Simulation summary

formula  symmetry  theory  remark  result
Hf₂SnPtSe₈  P2/m, #10  rVV10  -  unit cell volume (12 atoms) 304.4 Å³; volume per atom 25.36 Å³
CaAu₂Zn  Pnma, #62  r2SCAN meta-GGA  -  unit cell volume 323.7 Å³; number of atoms in the cell 16
AlB2-type scandium diboride  -  r2SCAN meta-GGA  -  unit cell volume 30.30 Å³; number of formula units Z 1
KIrP₂  I4̄2d, #122  r2SCAN meta-GGA  -  unit cell volume 412.5 Å³; number of formula units Z 4
ScInN₂  P3m1, #156  GGA-PBEsol  -  unit cell volume 142.5 Å³; number of formula units Z 3
WCoPt₂  P4/mmm, #123  EAM (force field)  not the ground state  unit cell volume 58.26 Å³; number of formula units Z 1; volume per atom 14.57 Å³
AgGaO2  I-42d  MACE-MPA-0 (machine-learned potential)  -  unit cell volume 227.6 Å³; number of atoms in the cell 16
PH2Cl  Pnma  r2SCAN+D4  -  unit cell volume 272.5 Å³; number of atoms in the cell 16; volume per atom 17.03 Å³
Zr2TiO6  I41/amd  r2SCAN meta-GGA  -  unit cell volume (36 atoms) 481.0 Å³
nickel (Ni)  Fd3̄m, #227  GGA-PBE  -  unit cell volume 275.5 Å³; number of atoms in the cell 24
LiGe2P3  Imm2  DFT-LDA  -  unit cell volume (Z = 2) 239.4 Å³
HfZrW₄  F4̄3m, #216  r2SCAN+D3(BJ)  -  unit cell volume 435.6 Å³; number of formula units Z 4
K₂LiIrH₆  Fm3̄m, #225  r2SCAN meta-GGA  -  unit cell volume (40 atoms) 478.8 Å³
CaZrF6  P21/m  r2SCAN meta-GGA  -  unit cell volume 192.0 Å³; number of formula units Z 2; volume per atom 12.00 Å³
W3Ga  Pm-3n  GGA-PBEsol  -  unit cell volume 121.4 Å³; number of atoms in the cell 8
BeB₁₂H₁₂  C2/m, #12  HSEsol  -  unit cell volume (100 atoms) 1009 Å³; volume per atom 10.09 Å³